Simulation summary

r2SCAN+rVV10 predicts that non-crystalline Si₂₇.₄B₁₄.₁O₂₄N₃₄.₆ (remark: a learned potential made the glass) has an electronic contribution to the dielectric constant of 3.14 and a zero-frequency dielectric constant of 5.75.
r2SCAN+rVV10 gives amorphous Sb24Ge18S58 (remark: a learned potential made the glass) an electronic contribution to the dielectric constant of 7.28 and a zero-frequency dielectric constant of 16.0.